Computed values

crystal & space group & theory & remark & result \\
\hline
trigonal FeNiSbBr & P3m1, trigonal & PET-OMat-S (machine-learned potential) & doubtful: it relaxed to a cell whose proportions differ from the given one's by over 8% & volume of the conventional unit cell 80.78 Å³; number of atoms in the cell 4 \\
tetragonal Rb$_{4}$SrSe$_{2}$F$_{2}$ & P4/mmm, tetragonal & PET-MAD-S 1.6+D3(BJ) (machine-learned potential) & - & volume of the conventional unit cell 384.3 Å³; number of formula units Z 1 \\